First-principles data

Cu2GaAlSe2S2 (C2, no. 5), substitutional silicon impurity at the gallium site (SiGa)
functional: r2SCAN with HSE06 band edges
remark: further charges may be stable
300 K emission peak width (FWHM) for capture of a VBM hole by the -1 charge state: 0.46 eV

Sr2Zr7O16 (R-3)
functional: r2SCAN meta-GGA
formation energy per atom: -3.69 eV/atom

SrMnAsF (P4/nmm, no. 129), temperature: 600 K
functional: r2SCAN meta-GGA
phonon frequency below which 50% of the heat is carried: 59 1/cm
phonon frequency below which 90% of the heat is carried: 144 1/cm

chalcopyrite silver indium telluride, +2.25% uniaxial strain parallel to [110]
functional: AM05
frequency of the lowest Γ-point optical mode (negative values denote imaginary frequencies): 32.67 1/cm

La2AsBi (R-3m)
functional: r2SCAN meta-GGA
near-Fermi-level density of states (DOS, window half-width ≈ 0.2 eV): 0.091 states/eV per atom

Nb5Cu4Ge4 (I4/m, no. 87)
functional: r2SCAN meta-GGA
Ge 4p electron count per atom (filled states): 3.1
band center ε_4p − E_F of occupied Ge states: -3.85 eV

Sr2Ir3Ge (R-3m)
functional: r2SCAN meta-GGA
calculated VBM–CBM gap: 0.00 eV

PrFeSi2 (Cmcm, no. 63)
functional: r2SCAN meta-GGA
remark: 4f moments left out
net spin moment: 0.00 μB/atom

Pa2Pu3ZrN6 (C2/m, no. 12)
functional: r2SCAN meta-GGA
Pa 6d electron count per atom (filled states): 2.0
band center ε_6d − E_F of occupied Pa states: -3.93 eV
Pa 5f electron count per atom (filled states): 1.6
band center ε_5f − E_F of occupied Pa states: -2.38 eV
Pu 6d electron count per atom (filled states): 1.7
band center ε_6d − E_F of occupied Pu states: -2.88 eV

Fr3K(TeO3)2 (P-3m1)
functional: r2SCAN+rVV10 shifted to the HSE06 gap
optical absorption edge at 1 μm⁻¹ (direct transitions only): 4.66 eV
calculated optical absorption onset relative to E_g: 0.11 eV
optical absorption edge at 10 μm⁻¹ (direct transitions only): 4.74 eV
linear absorption coefficient (direct transitions, 589 nm): 0.00 per μm
ideal solar cell efficiency η (thickness L = 0.5 μm, direct absorption): 0.0 %

CdZnO2 (Pna21), (010) surface, 10.3 Å film
functional: r2SCAN meta-GGA
valence band maximum below the vacuum level: 5.97 eV

amorphous Si70La25Zr5 oxide
functional: r2SCAN+rVV10
remark: a learned potential made the glass
c_v (harmonic, 500 K): 0.661 J/g·K
c_v (harmonic, 600 K): 0.697 J/g·K

AlOF (aluminium oxyfluoride) (P-6m2, no. 187)
functional: DD-r2SCANH
DD-r2SCANH minimum direct gap minus fundamental gap: 0.15 eV

AgGaP2Se6 (P-31c), I on Se's site
functional: HSE06 hybrid DFT
remark: further charges may be stable
(-/+) CTL above the VBM: 1.23 eV
(-/+) CTL below the CBM: 0.13 eV

CoGeRuO6 (P-31c, no. 163), temperature: 300 K
functional: r2SCAN+U
median free path of the heat carriers: 35 nm
median v_g of heat-carrying phonons: 3.5 km s⁻¹
median τ of heat-carrying phonons: 10 ps

Sr2ZrTaO6 (C2/m, no. 12), (001) face, terminated by half a layer of Zr over O
functional: r2SCAN meta-GGA
surface energy: 1.43 J m⁻²

Sc2HfRh3Ge3 (Amm2)
functional: r2SCAN meta-GGA
Ge 4s electron count per atom (filled states): 1.3
band center ε_4s − E_F of occupied Ge states: -9.55 eV
Ge 4p electron count per atom (filled states): 3.1
band center ε_4p − E_F of occupied Ge states: -3.51 eV

Cu2ZnB2O6 (P21/c)
functional: r2SCAN meta-GGA
distance to the convex hull: 56 meV/atom
E_coh: 5.25 eV/atom
density: 4.61 g/cm³

Fe2Ga2Si (C2/m)
functional: r2SCAN meta-GGA
remark: doubtful: the cells may be in different spin or electronic states, so their differences needn't come from the stated change
cell length a: 6.742 angstrom
b-axis length: 3.895 angstrom
unit cell dimension c: 4.919 angstrom
density: 7.179 g/cm³
mean distance to the closest neighbouring atom: 2.377 angstrom
mean nearest-neighbour (NN) distance of silicon for a coordination number of 6: 2.332 angstrom

ZrTi2SnN (Cmcm, no. 63)
functional: r2SCAN meta-GGA
cell volume per atom: 16.1 Å^3/atom

Ti2TaRh (P4/mmm)
functional: r2SCAN meta-GGA
electric field gradient V_zz at Ti: 0.22 ×10²¹ V/m²
asymmetry parameter η of the Ti EFG tensor: 0.00
Ti NQCC (absolute value): 1.30 MHz
highest NQR transition frequency for Ti: 0.280 MHz
electric field gradient V_zz at Ta: 24.2 ×10²¹ V/m²
asymmetry parameter η of the Ta EFG tensor: 0.00

Sr2Sn3Bi3 (P-62m, no. 189)
functional: r2SCAN+rVV10
formation energy per atom: -0.43 eV/atom

PbTe (P63/mmc), -1% uniaxial strain along [0001]
functional: DFT-LDA
strain energy per atom: 0.509 meV/atom
σ_uniaxial (tensile > 0): -0.479 GPa

CdAl4As4Se (R3m, no. 160), substitutional nitrogen impurity at the selenium site (NSe), growth conditions giving the lowest defect formation energy
functional: r2SCAN with HSE06 band edges
defect formation energy of the 0 charge state for E_F at the valence band edge: 3.36 eV
defect formation energy of the -1 charge state for E_F at the valence band edge: 3.44 eV